A La antisite on the Ca site (La_{Ca}) in Ca₂LaNbO₆ (space group Pc, No. 7) (site 2a at 0 0.19 0) was studied in r²SCAN with HSE06 band edges (remark: further charges may be stable), where its unpaired electrons (charge +1) equals 0.00 and its unpaired electrons (charge 0) equals 1.